Task: estimate the r²SCAN+SOC result for barium scandium sulfide (BaSc2S3) (space group P-3m1, #164).
Answer: conventional cell volume (Z = 1) 129.0 Å³ and volume per atom 21.49 Å³

Q: What does PET-OMAD-S (machine-learned potential) give for In2AsSb (space group P-4m2)?
A: The conventional cell volume is 98.10 Å³ and the number of atoms in the cell is 4.

Q: What does r2SCAN meta-GGA give for antiperovskite Ca3SnO?
A: The conventional cell volume is 112.4 Å³ and the number of atoms in the cell is 5.

Task: estimate the SG4 result for Sc2TiN (space group Immm).
Answer: conventional cell volume (8 atoms) 132.6 Å³ and volume per atom 16.57 Å³

Q: What does r²SCAN+rVV10 give for SnMoSeTe3 (space group P-6m2, #187)?
A: The conventional cell volume is 326.3 Å³, the number of formula units Z is 2 and the volume per atom is 27.19 Å³.

Task: estimate the DFT (PBE) result for CoRuGeSi (space group P4mm, #99).
Answer: conventional cell volume 52.50 Å³ and number of formula units Z 1

Q: What does r2SCAN meta-GGA give for SrY5P2S4 (space group P-3m1, #164)?
A: The conventional cell volume is 271.6 Å³ and the number of atoms in the cell is 12.

Q: What does DFT (PBEsol) give for Ba3STe2 (space group I4/mmm, #139)?
A: The conventional cell volume is 464.5 Å³ and the number of formula units Z is 2.

Q: What does r2SCAN meta-GGA give for magnesium rhodium phosphide (MgRh5P) (space group P4/mmm, #123)?
A: The conventional cell volume is 99.44 Å³, the number of atoms in the cell is 7 and the volume per atom is 14.21 Å³.

Task: estimate the WC result for Cd5SSe3Te (space group R3m).
Answer: conventional cell volume (hexagonal axes, 30 atoms) 863.5 Å³

Task: estimate the DFT (PBEsol) result for MoAl2 (space group I4/mmm).
Answer: conventional cell volume (Z = 2) 90.63 Å³

Task: estimate the DFT (PBEsol) result for Zr2Cu4ZnAl intermetallic (space group P-3m1, #164).
Answer: conventional cell volume (8 atoms) 119.2 Å³ and volume per atom 14.90 Å³

Task: estimate the r2SCAN meta-GGA result for Cs2KMoBr3Cl3 (space group Fmm2, #42).
Answer: conventional cell volume 1377 Å³ and number of formula units Z 4

Task: estimate the r²SCAN+rVV10 result for Sn2BrF3 (space group Cmcm, #63).
Answer: conventional cell volume 494.9 Å³, number of formula units Z 4 and volume per atom 20.62 Å³

Task: estimate the rev-vdW-DF2 result for FeCoPBr (space group Pmm2, #25).
Answer: conventional cell volume 68.84 Å³ and number of formula units Z 1

Q: What does PET-MAD-S 1.6+D3(BJ) (machine-learned potential) give for BiAsSe2Te (space group R3m, #160)?
A: The conventional cell volume (hexagonal axes) is 412.2 Å³ and the number of atoms in the cell is 15.

Q: What does DFT (PBEsol) give for indium gallium phosphide (In3GaP4) (space group Cm, #8)?
A: The conventional cell volume (16 atoms) is 384.0 Å³.

Task: estimate the PET-MAD-S 1.6 (machine-learned potential) result for In2B5AlN8 (space group P3m1).
Answer: conventional cell volume 138.1 Å³ and number of formula units Z 1

Q: What does r2SCAN meta-GGA give for TiFePd2 intermetallic (space group P4/mmm, #123)?
A: The conventional cell volume is 57.04 Å³ and the number of formula units Z is 1.

Task: estimate the r2SCAN meta-GGA result for PaAl2 intermetallic (space group P63/mmc, #194).
Answer: conventional cell volume (12 atoms) 234.1 Å³

Task: estimate the r²SCAN+D3(BJ) result for HfSSe (space group P21/m, #11) (remark: doubtful).
Answer: conventional cell volume (Z = 2) 142.9 Å³

Q: What does r2SCAN meta-GGA give for MgSb2O5 (space group P-1, #2)?
A: The conventional cell volume (Z = 2) is 265.8 Å³.

Task: estimate the PET-OMAD-S (machine-learned potential) result for monoclinic LiYO2.
Answer: conventional cell volume (16 atoms) 203.7 Å³

Task: estimate the r²SCANh result for YBi22CuAl8O48 (space group Pm, #6).
Answer: conventional cell volume 1182 Å³ and number of formula units Z 1